Bi2ZnB2O7 (Pba2) | AM05 | single-crystal elastic constant C33: 167 GPa | single-crystal elastic constant C44: 53.7 GPa | single-crystal elastic constant C66: 46.1 GPa
VNi6Si (P4/mmm) | r2SCAN | nearest-neighbour Ni–Ni distance: 2.46 Å | nearest-neighbour bond length d(Ni–Si): 2.46 Å | nearest-neighbour bond length d(V–Ni): 2.47 Å
Ba5Sb2O2 (P4/mmm) | r2SCAN+rVV10 | conduction-band effective mass parallel to the ab plane: 0.46 mₑ | electron effective mass along c: 0.17 mₑ
T2-MgAl2C2 (P-3m1) | r2SCAN | average on-site harmonic force constant for magnesium: 98 N/m | average on-site harmonic force constant for aluminum: 286 N/m | average on-site harmonic force constant for carbon: 247 N/m
Ti3Ni4Zn2 intermetallic (P-3m1) | r2SCAN | imaginary part of the dielectric constant due to interband transitions at 3 eV: 19 | imaginary part of the dielectric constant due to interband transitions at 5 eV: 7.5
Ni5IrGa6 (C2/m) | r2SCAN | imaginary part of the dielectric constant due to interband transitions at 0.5 eV: 91 | imaginary part of the dielectric constant due to interband transitions at 0.75 eV: 40 | imaginary part of the dielectric constant due to interband transitions at 1 eV: 20 | imaginary part of the dielectric constant due to interband transitions at 1.25 eV: 12 | imaginary part of the dielectric constant due to interband transitions at 1.5 eV: 9.4 | imaginary part of the dielectric constant due to interband transitions at 2 eV: 11
Cd1 P1 Sb1 (C2) | r2SCAN+rVV10 and r2SCAN (remark: signs depend on the cell's orientation) | piezoelectric matrix element d16 (strain-charge form): -1.4 pC/N | piezoelectric matrix element d21 (strain-charge form): -2.7 pC/N | piezoelectric matrix element d22 (strain-charge form): 2.1 pC/N | piezoelectric matrix element d23 (strain-charge form): -4.7 pC/N | piezoelectric matrix element d25 (strain-charge form): 6.1 pC/N
MgZnO2 (P-4m2), +2% biaxial strain in the (001) plane | vdW-DF-C09 | mean atomic volume: 12 Å^3/atom
I2 Pb2 Te1 (R-3m) | r2SCAN+rVV10 | computed E_gap: 1.8 eV
TiIrPtZn intermetallic (I-4m2) | r2SCAN | Drude plasma energy: 5.3 eV | rms electron speed at EF: 0.69 ×10⁶ m/s | N(EF) for both spins: 0.32 per eV per atom | electron-phonon coupling strength: 0.24 | electron–phonon transport coupling constant λtr: 0.25 | phonon energy at which the cumulative transport electron-phonon coupling reaches half its total: 15 meV
LuMoO4 (C2/c) | r2SCAN+U | effective mass of electrons: 1.20 mₑ
ordered Ge0.25Si0.75 (P-4m2) | r2SCAN | thermal expansion contribution to the band gap temperature coefficient at 300 K: 0.03 meV/K | lattice expansion contribution to the zero-point renormalization of the band gap: 12 meV | thermal expansion (TE) correction to the static-lattice bandgap at 300 K: 16 meV